DFT results

r²SCAN run on orthorhombic CuGe2La (Cmcm, No. 63) finished: root mean square electron velocity on the Fermi surface = 0.60 ×10⁶ m/s, logarithmic moment ω_ln of the Eliashberg function = 12 meV, Allen–Dynes root-mean-square phonon frequency ω_2 = 14 meV, Eliashberg function moment 2∫ω α²F(ω) dω = 84 meV², phonon energy at which the cumulative electron-phonon coupling λ(ω) reaches half its total = 12 meV, energy of the highest-frequency phonon mode = 30 meV
PBEsol + SOC run on fluorite-type Al2Pt (Fm-3m, No. 225) finished: root mean square electron velocity on the Fermi surface = 0.97 ×10⁶ m/s, logarithmic moment ω_ln of the Eliashberg function = 16 meV, Allen–Dynes root-mean-square phonon frequency ω_2 = 24 meV, Eliashberg function moment 2∫ω α²F(ω) dω = 230 meV², phonon energy at which the cumulative electron-phonon coupling λ(ω) reaches half its total = 13 meV, energy of the highest-frequency phonon mode = 41 meV
r²SCAN run on tetragonal GaNi2Sc3 (P4/mmm, No. 123) finished: root mean square electron velocity on the Fermi surface = 0.51 ×10⁶ m/s, logarithmic moment ω_ln of the Eliashberg function = 12 meV, Allen–Dynes root-mean-square phonon frequency ω_2 = 16 meV, Eliashberg function moment 2∫ω α²F(ω) dω = 110 meV², phonon energy at which the cumulative electron-phonon coupling λ(ω) reaches half its total = 10 meV, energy of the highest-frequency phonon mode = 34 meV
r²SCAN run on orthorhombic AsNiTi (Pnma, No. 62) finished: root mean square electron velocity on the Fermi surface = 0.19 ×10⁶ m/s, logarithmic moment ω_ln of the Eliashberg function = 18 meV, Allen–Dynes root-mean-square phonon frequency ω_2 = 21 meV, Eliashberg function moment 2∫ω α²F(ω) dω = 190 meV², phonon energy at which the cumulative electron-phonon coupling λ(ω) reaches half its total = 18 meV, energy of the highest-frequency phonon mode = 38 meV